Calculated properties

Calculations on Sn2Zn9Y3 (space group No. 71) with r2SCAN yield an E_above_hull of 78 meV atom⁻¹, a cohesive energy of 2.69 eV atom⁻¹, an electronic DOS g(E_F) of 0.36 per eV per atom, a bare Sommerfeld coefficient of 11.8 mJ/(mol K²), a density of 6.84 g cm⁻³ and a spin-orbit-corrected formation energy per atom of -0.391 eV atom⁻¹.

Calculations on In2AuHf (space group No. 123) with r2SCAN yield an E_above_hull of 92 meV atom⁻¹, a cohesive energy of 3.96 eV atom⁻¹, an electronic DOS g(E_F) of 0.37 per eV per atom, a bare Sommerfeld coefficient of 3.52 mJ/(mol K²), a density of 12.39 g cm⁻³ and a spin-orbit-corrected formation energy per atom of -0.320 eV atom⁻¹.

Calculations on Cu2SeF (space group No. 12) with r2SCAN yield an E_above_hull of 101 meV atom⁻¹, a cohesive energy of 3.50 eV atom⁻¹, an electronic DOS g(E_F) of 0.41 per eV per atom, a bare Sommerfeld coefficient of 3.88 mJ/(mol K²) and a density of 6.25 g cm⁻³.

Calculations on In-alloyed Ni5Ga3 (In site fraction 1/9 on the Ga sublattice) with r2SCAN yield a reaction volume change ΔV/V_0 (elements → compound) of -16.3 %, a heat of formation (ΔH_form) of -0.318 eV/atom and an energy relative to the lowest-energy decomposition products of 0.023 eV/atom.

Calculations on Ga2RhV (space group No. 123) with r2SCAN yield an E_above_hull of 75 meV atom⁻¹, a cohesive energy of 4.39 eV atom⁻¹, an electronic DOS g(E_F) of 0.67 per eV per atom, a bare Sommerfeld coefficient of 6.32 mJ/(mol K²) and a density of 8.62 g cm⁻³.

When NbTe2 (C2/m) is measured, the Sommerfeld coefficient is 3 mJ/(mol K²). With PBEsol+DMFT, we obtain for 1T-NbTe2 a Sommerfeld coefficient γ of 5.847 mJ/(mol K²).

Calculations on amorphous Sb32Ge13Te55 with r2SCAN+rVV10 (remark: a learned potential made the glass) yield a vibrational entropy S_vib at 300 K of 5.92 k_B per atom and an energy of zero-point motion of 17.9 meV atom⁻¹.

With r2SCAN+rVV10, we obtain for Bi3Y6Sb2Te (space group No. 12) an E_above_hull of 5 meV atom⁻¹, a cohesive energy of 4.81 eV atom⁻¹, an electronic DOS g(E_F) of 0.19 per eV per atom, a bare Sommerfeld coefficient of 5.4 mJ/(mol K²), a density of 7.00 g cm⁻³ and a spin-orbit-corrected formation energy per atom of -1.313 eV atom⁻¹.

Calculations on the CuCN2 (100) surface (space group No. 63) (4.5 Å thick film) with PBEsol+DMFT yield a Sommerfeld coefficient γ of 2.784 mJ/(mol K²).

As measured, K2S2O7 (C2/c) has a standard entropy of 255 J/(mol K) (298 K). With r2SCAN, we obtain for K2S2O7 (space group C2/c) a phonon contribution to the entropy (T = 50 K) of 32 J/(mol K), a phonon contribution to the entropy (T = 100 K) of 88 J/(mol K), a phonon contribution to the entropy (T = 200 K) of 178 J/(mol K), a phonon contribution to the entropy (T = 298 K) of 245 J/(mol K), a phonon contribution to the entropy (T = 600 K) of 395 J/(mol K) and a phonon contribution to the entropy (T = 1000 K) of 522 J/(mol K).

As measured, K (Im-3m) has a standard entropy of 64.18 J/(mol K) (298.15 K). Calculations on K (space group No. 229) with r2SCAN yield a phonon contribution to the entropy (T = 50 K) of 19.6 J/(mol K), a phonon contribution to the entropy (T = 100 K) of 35.1 J/(mol K), a phonon contribution to the entropy (T = 200 K) of 51.9 J/(mol K), a phonon contribution to the entropy (T = 298 K) of 61.8 J/(mol K), a phonon contribution to the entropy (T = 600 K) of 79.2 J/(mol K) and a phonon contribution to the entropy (T = 1000 K) of 91.9 J/(mol K).

Calculations on Pb-alloyed Au5Sn (Pb site fraction 2/4 on the Sn sublattice) with r2SCAN (remark: it fails the test of stability) yield a reaction volume change ΔV/V_0 (elements → compound) of 0.154 %, a heat of formation (ΔH_form) of 0.00273 eV/atom and an energy relative to the lowest-energy decomposition products of 0.051 eV/atom.

Calculations on Al5Nb (space group No. 155) with PBEsol+DMFT yield a Sommerfeld coefficient γ of 3.444 mJ/(mol K²).

Calculations on Al15Pt6Sc2 (space group No. 63) with r2SCAN yield an E_above_hull of 0.0 meV atom⁻¹, a cohesive energy of 5.13 eV atom⁻¹, an electronic DOS g(E_F) of 0.30 per eV per atom, a bare Sommerfeld coefficient of 16.3 mJ/(mol K²), a density of 7.24 g cm⁻³ and a spin-orbit-corrected formation energy per atom of -0.957 eV atom⁻¹.

With r2SCAN+rVV10, we obtain for K6ReP4 (space group P63mc) an E_above_hull of 0.0 meV atom⁻¹, a cohesive energy of 3.01 eV atom⁻¹, an electronic DOS g(E_F) of 0.42 per eV per atom, a bare Sommerfeld coefficient of 11.0 mJ/(mol K²), a density of 2.66 g cm⁻³ and a spin-orbit-corrected formation energy per atom of -0.480 eV atom⁻¹.

With r2SCAN, we obtain for Ga2Rh3Ca (space group No. 191) an E_above_hull of 3 meV atom⁻¹, a cohesive energy of 4.71 eV atom⁻¹, an electronic DOS g(E_F) of 0.50 per eV per atom, a bare Sommerfeld coefficient of 7.14 mJ/(mol K²) and a density of 7.91 g cm⁻³.